Simulation summary

compound & symmetry & system & theory & phonon frequency at which cumulative κ$_{lat}$ reaches 50% of the total [cm-1] & phonon frequency at which cumulative κ$_{lat}$ reaches 90% of the total [cm-1] \\
\hline
AgCu2SbSe4 & I-42m & at 300 K & r2SCAN meta-GGA & 22 & 81 \\
Ba$_{6}$Sc$_{2}$Al$_{4}$O$_{15}$ & P2/c, No. 13 & 300 K & r2SCAN meta-GGA & 41 & 316 \\
Mg$_{2}$TiSnO$_{6}$ & R3, No. 146 & 600 K & r2SCAN meta-GGA & 81 & 217 \\
Nb$_{2}$B$_{3}$ & Cmcm, No. 63 & 600 K & r2SCAN meta-GGA & 143 & 212 \\